According to r2SCAN+rVV10, InOCl (Pmmn) (calculated at 600 K) has a median mean free path (MFP) of heat-conducting phonons of 16 nm, a v_median of heat-carrying phonons of 2.6 km/s and a median phonon scattering time for heat-carrying modes of 6.0 ps.
According to r2SCAN+rVV10, AgBiSe3 (Cmcm) has an average phonon frequency ⟨ω⟩ of 98 cm-1, a ΘD from the first moment of the phonon DOS of 188 K, a maximum phonon gap of 39 cm-1, a vibrational energy at 0 K of 18.2 meV/atom and a specific isochoric heat capacity cv at T = 298 K of 0.220 J/(g K).
At the r2SCAN+U+rVV10 level, BaCu2MnCl8 (C2/m) shows a zz component of the Ba electric-field-gradient tensor in its principal axis system of -8.94 ×10²¹ V/m², a Ba quadrupolar asymmetry parameter ηQ of 0.85, a Ba quadrupolar coupling constant CQ (absolute value) of 51.0 MHz, a frequency of the uppermost Ba NQR line of 28.4 MHz, a zz component of the Cu electric-field-gradient tensor in its principal axis system of -13.5 ×10²¹ V/m² and a Cu quadrupolar asymmetry parameter ηQ of 0.90.
At the r2SCAN+rVV10 level, ordered SrI1.5Cl0.5 (C2/m) shows a ΔE_hull of 28 meV/atom, a cohesive energy of 3.77 eV/atom, a mass density of 4.12 g/cc and a ΔEf with SOC of -2.166 eV/atom.
According to r²SCAN, ScPtIn (Pnma) has a DOS at EF of 0.50 per eV per atom.
At the r²SCAN level, Ba2HgO3 (R-3m) shows a closest Hg–O contact distance of 1.96 Å and a closest Ba–O contact distance of 2.67 Å.
At the r²SCAN level, the Ca6SnO8(100) surface (Fm-3m) (outermost layer O, subsurface Ca4O2 and, on the other side, outermost layer Ca2SnO4, subsurface O) shows a surface energy averaged over both terminations of 0.80 J/m², a height of occupied surface states above the valence-band maximum (VBM) of 0.39 eV, a depth of empty surface states below the conduction band minimum of 0.24 eV and an average isotropic surface stress (positive = tensile) of 1.6 N/m.
At the r²SCAN level, Sn3O4 (Pbam) shows a vibrational Helmholtz free energy at 50 K of 54 meV/atom, a vibrational Helmholtz free energy at 100 K of 51 meV/atom, a vibrational Helmholtz free energy at 200 K of 38 meV/atom, a vibrational Helmholtz free energy at 298 K of 17 meV/atom, a vibrational Helmholtz free energy at 600 K of -88 meV/atom and a vibrational Helmholtz free energy at 1000 K of -282 meV/atom.
At the r²SCAN level, the CuAg5(103) surface (P4/mmm) (outermost layer CuAg5, subsurface CuAg5) shows an azimuthally averaged tensile surface stress of 1.2 N/m.
According to r2SCAN with HSE06 band edges, C on O's site in SrWO4 (P4/nbm) has a luminescence band width at room temperature for capture of an electron by the defect with charge +1 of 0.69 eV.
According to r2SCAN+rVV10, Rb2Pd2Hg (R-3m) has a ρ × λ (worst axis) of 46.0 ×10⁻¹⁶ Ω m² and a current spin polarization of -12 %.
At the r²SCAN level, Bi3InO6 (R-3) shows an elastic tensor component C15 of -4.7 GPa.
At the r²SCAN level, Pb2Mg2SeSTe2 (Pm) shows a lowest optical-branch frequency at the BZ center (negative for an imaginary mode) of 37.97 cm-1.
At the the study of adsorption in HSE06 (starting from r2SCAN's structures) level, the TaNiSi(210) surface (Pnma) shows a hybrid-DFT (HSE06) adsorption energy for *H of -0.909 eV.
At the r2SCAN+rVV10 level, LuAg3Sb2 (P-3m1) (no spin) shows a V/N of 21.9 Å³ per atom.
At the r²SCAN level, Nb3WSi2C6 (P3m1) shows a V/N of 12.7 Å³ per atom.